Computed values

| Formula | Symmetry | Functional | Cell volume [Å³] | Number of atoms in the cell |
|---|---|---|---|---|
| RuW3CN | C2 | r2SCAN+SOC | 146.8 | 12 |